{"formula": "hexagonal ZrFeSb", "sg": "P6₃mc", "xc": "r²SCAN", "total magnetic moment per atom [Bohr magnetons per atom]": 0.0}
{"formula": "hexagonal TaN", "sg": "P6₃/mmc", "xc": "r²SCAN", "total magnetic moment per atom [Bohr magnetons per atom]": 0.0}
{"formula": "orthorhombic RuPt₄NiAl₄", "sg": "Amm2", "xc": "BEEF-vdW", "total magnetic moment per atom [Bohr magnetons per atom]": 0.0}
{"formula": "orthorhombic KVOF₃", "sg": "Pnma", "xc": "r²SCAN+U", "total magnetic moment per atom [Bohr magnetons per atom]": 0.0}
{"formula": "CoS", "sg": "C2/m", "xc": "r²SCAN+rVV10", "total magnetic moment per atom [Bohr magnetons per atom]": 0.0}
{"formula": "NiCu", "sg": "Pmmn", "xc": "r²SCAN", "total magnetic moment per atom [Bohr magnetons per atom]": 0.0}
{"formula": "monoclinic AgRuVO₆", "sg": "C2/c", "xc": "r²SCAN", "total magnetic moment per atom [Bohr magnetons per atom]": 0.0}
{"formula": "delta-TiH₂", "sg": "Fm-3m", "xc": "r²SCAN", "total magnetic moment per atom [Bohr magnetons per atom]": 0.1}
{"formula": "tetragonal ScCo₂RhB", "sg": "P4/mmm", "xc": "r²SCAN", "total magnetic moment per atom [Bohr magnetons per atom]": 0.0}
{"formula": "trigonal CsCr₂Cl₆", "sg": "P-31m", "xc": "r²SCAN+U+rVV10", "total magnetic moment per atom [Bohr magnetons per atom]": 0.8}
{"formula": "Sc6AgIn5", "sg": "P2/m", "xc": "r²SCAN", "total magnetic moment per atom [Bohr magnetons per atom]": 0.0}
{"formula": "trigonal K₃Ag₂CrF₉", "sg": "P-3m1", "xc": "r²SCAN+U", "total magnetic moment per atom [Bohr magnetons per atom]": 0.3}
{"formula": "TbBiTe3", "sg": "R3m", "xc": "r²SCAN+rVV10", "remark": "4f moments left out", "total magnetic moment per atom [Bohr magnetons per atom]": 0.0}
{"formula": "monoclinic NbAs₂", "sg": "C2/m", "xc": "r²SCAN", "total magnetic moment per atom [Bohr magnetons per atom]": 0.0}
{"formula": "Zr10FeSb5", "sg": "I422", "xc": "r²SCAN", "total magnetic moment per atom [Bohr magnetons per atom]": 0.0}
{"formula": "tetragonal CuGaGe₂P₄", "sg": "I-42m", "xc": "r²SCAN+rVV10", "total magnetic moment per atom [Bohr magnetons per atom]": 0.0}
{"formula": "rhombohedral Pb₃PuO₆", "sg": "R-3", "xc": "r²SCAN+U", "total magnetic moment per atom [Bohr magnetons per atom]": 0.2}
{"formula": "Zr4TaAl3", "sg": "I4/mcm", "xc": "r²SCAN", "total magnetic moment per atom [Bohr magnetons per atom]": 0.0}
{"formula": "orthorhombic Cr₂UTcO₈", "sg": "Cmmm", "xc": "r²SCAN+U", "total magnetic moment per atom [Bohr magnetons per atom]": 0.0}
{"formula": "orthorhombic Li₄Ce₃Sn₄", "sg": "Immm", "xc": "r²SCAN", "total magnetic moment per atom [Bohr magnetons per atom]": 0.0}
{"formula": "tetragonal Li₂CaP₂", "sg": "I4/mmm", "xc": "LAK", "total magnetic moment per atom [Bohr magnetons per atom]": 0.0}
{"formula": "tetragonal Li₂SrPbO₄", "sg": "I-42m", "xc": "rev-vdW-DF2", "total magnetic moment per atom [Bohr magnetons per atom]": 0.0}
{"formula": "Ti4Fe2IrRh", "sg": "P4/mmm", "case": "1 + 1 superlattice", "xc": "GGA-PBEsol", "total magnetic moment per atom [Bohr magnetons per atom]": 0.2}
{"formula": "triclinic C₉H₁₆CuN₂O₇", "sg": "P-1", "xc": "r²SCAN+rVV10", "total magnetic moment per atom [Bohr magnetons per atom]": 0.0}
{"formula": "monoclinic Rb₂Pu₂SnSe₆", "sg": "C2/m", "xc": "r²SCAN+rVV10", "total magnetic moment per atom [Bohr magnetons per atom]": 0.9}
{"formula": "triclinic Fe₂V₃P₆O₂₄Te", "sg": "P1", "xc": "r²SCAN+U", "total magnetic moment per atom [Bohr magnetons per atom]": 0.0}
{"formula": "Zn2OS", "sg": "I-42d", "xc": "r²SCAN", "total magnetic moment per atom [Bohr magnetons per atom]": 0.0}
{"formula": "monoclinic Na₂Ni₂NpTe₄", "sg": "C2/m", "xc": "r²SCAN+rVV10", "total magnetic moment per atom [Bohr magnetons per atom]": 0.2}
{"formula": "trigonal Ba₃SrIr₂O₉", "sg": "P-3m1", "xc": "r²SCAN", "total magnetic moment per atom [Bohr magnetons per atom]": 0.3}
{"formula": "orthorhombic YMn₃Ni₂", "sg": "Cmmm", "xc": "r²SCAN", "total magnetic moment per atom [Bohr magnetons per atom]": 0.0}
{"formula": "HfVSn2S8", "sg": "P3m1", "xc": "mBEEF", "total magnetic moment per atom [Bohr magnetons per atom]": 0.1}
{"formula": "La4Os", "sg": "I41/amd", "xc": "DFT-LDA", "total magnetic moment per atom [Bohr magnetons per atom]": 0.0}